Computed values

## CsKMnF2Cl4 (I-4m2)
r2SCAN+SOC results
maximum site-projected spin moment: 2.943 μB
largest orbital moment magnitude on any atom: 0.000 μB

## Mg2MnN3 (#2)
HSE06 hybrid DFT results
theoretical direct gap E_g,dir: 2.088 eV
maximum site-projected spin moment: 1.709 μB

## Ge2S3 (#62), conduction electrons
HSE06 + SOC results
max. power factor/τ (T = 300 K): 21 ×10¹⁰ W/(m K² s)
max. power factor/τ (T = 600 K): 43 ×10¹⁰ W/(m K² s)
max. power factor/τ (T = 900 K): 59 ×10¹⁰ W/(m K² s)

## K2Cu(CO3)2 (#43)
r2SCAN+U results
net spin moment: 0.09 μ_B/atom

## BaMg(SeO4)2 (#148), conduction electrons
r2SCAN + SOC results
thermoelectric power at 300 K and a carrier density of 1e+18 cm⁻³: -418 uV/K
thermoelectric power at 300 K and a carrier density of 1e+19 cm⁻³: -226 uV/K
thermoelectric power at 300 K and a carrier density of 1e+20 cm⁻³: -76 uV/K

## SrGeVO5 (C2/c)
r2SCAN+U results
m*_DOS (electrons): 3.5 m0
effective DOS N_c (T = 300 K): 1.6e+20 cm⁻³
energy separation to the next conduction band of the same spin: 0.00 eV
hole effective mass: 6.1 m0
valence band DOS mass: 5.7 m0
effective DOS N_v (T = 300 K): 3.4e+20 cm⁻³

## C18H17N3 (#2)
r2SCAN+rVV10 results
average partial charge on carbon by Bader partitioning: 0.17 e
average partial charge on hydrogen by Bader partitioning: 0.05 e
average partial charge on nitrogen by Bader partitioning: -1.27 e

## ScMn3Si (#129)
r2SCAN meta-GGA results
maximum magnetic moment on an individual atom: 3.68 μB
saturation magnetisation μ_0M_s: 0.00 T
magnitude of the spin polarization at the Fermi level: 0.00 %

## AgZn2GaO4 (#121)
r2SCAN meta-GGA results
Ga 4p orbital occupancy per atom: 0.8
centre of gravity of the occupied Ga 4p states with respect to the top of the valence band: -4.50 eV
O 2p orbital occupancy per atom: 5.2
centre of gravity of the occupied O 2p states with respect to the top of the valence band: -3.41 eV

## RbLa2TlSe4 (#187)
PET-MAD-S 1.6 (machine-learned potential) results
compression modulus: 32 GPa

## bct Pa
r2SCAN meta-GGA results
Pa-6d N(E_F) per eV per Pa atom: 0.53
Pa-5f N(E_F) per eV per Pa atom: 1.49

## BaWF6 (#12)
r2SCAN+U results
m(W): 0.92 μB

## Y2Zr3N4 (#166)
r2SCAN meta-GGA results
compression modulus: 161 GPa

## Zr13Ti2 (#2)
r2SCAN meta-GGA results
remark: metallic, and in good metals electrons carry most of the heat
ratio of bulk modulus to shear modulus: 1.95
longitudinal sound velocity v_L: 5.12 km/s
v_t: 2.83 km/s
average sound velocity: 3.15 km/s
Debye temperature (Θ_D): 333 K
theoretical minimum κ_L: 0.75 W/(m·K)

## NbNi2Zn3 (#123), (1 1 0) face, d_slab = 8.1 Å
HSE06 hybrid DFT results
vacuum work function: 4.39 eV

## RbMnGeBr5 (#15)
HSE06 hybrid DFT results
theoretical smallest direct band-gap energy E_g,dir: 3.33 eV